Computed values

Formula, Symmetry, System, Theory, Result
tetragonal Au2 Nb5, "I4/mmm, #139", "neutral Nb antisite on the Au site (Nb_Au), 35-site supercell", v2-sregTM, density of electronic states g(E) within roughly 0.4 eV on either side of the Fermi level 0.935 states/eV per atom
triclinic ordered Ba2.5Ca1.5Cd, "P1, #1", -, vdW-DF3-opt1, density of electronic states g(E) within roughly 0.4 eV on either side of the Fermi level 1.279 states/eV per atom
tetragonal Bi1 La4 S7, "P-4m2, #115", at 4 GPa, r2SCAN, density of electronic states g(E) within roughly 0.4 eV on either side of the Fermi level 0.199 states/eV per atom
Sc6GeAs2Te3, P-1, "neutral Te vacancy (site 1 of 2), 36-atom cell", r2SCAN, density of electronic states g(E) within roughly 0.4 eV on either side of the Fermi level 0.434 states/eV per atom
CaMnFeSi2, I-4m2, -, rev-vdW-DF2, density of electronic states g(E) within roughly 0.4 eV on either side of the Fermi level 0.664 states/eV per atom; spin polarisation near the Fermi level -29.98 %; maximum spin magnetic moment on a single atom 1.994 Bohr magnetons
orthorhombic ordered Hf0.5Ti0.5In0.5Al0.25Ga0.25, "Pmm2, #25", "superlattice, 2/2 stacking", MVS, density of electronic states g(E) within roughly 0.4 eV on either side of the Fermi level 0.670 states/eV per atom
hexagonal Sn1 Ti2, "P63/mmc, #194", "Nb on the Ti site (Nb_Ti) (14-fold site), sublattice concentration 1/24", vdW-DF2, density of electronic states g(E) within roughly 0.4 eV on either side of the Fermi level 0.957 states/eV per atom
tetragonal Gd1 Sn3, "P4/mmm, #123", uniaxial strain ∥ [110]: -1.5%, LDA (VWN), density of electronic states g(E) within roughly 0.4 eV on either side of the Fermi level 0.926 states/eV per atom; maximum spin magnetic moment on a single atom 6.857 Bohr magnetons